* HfS2Cl2 [C2/m]: r²SCAN+rVV10 computed spin-orbit-corrected direct band-gap energy 1.85 eV
* monoclinic In3TeCl7 [Cm, monoclinic]: r²SCAN+rVV10 computed spin-orbit-corrected direct band-gap energy 2.43 eV
* tetragonal K3PaSe8 [I-42m, tetragonal]: r²SCAN+rVV10 computed spin-orbit-corrected direct band-gap energy 1.24 eV
* orthorhombic Cs5SbS4F2 [Amm2, orthorhombic]: r²SCAN+rVV10 computed spin-orbit-corrected direct band-gap energy 2.57 eV
* SrMgSn2Se4 [P2/m]: r²SCAN+rVV10 computed spin-orbit-corrected direct band-gap energy 0.56 eV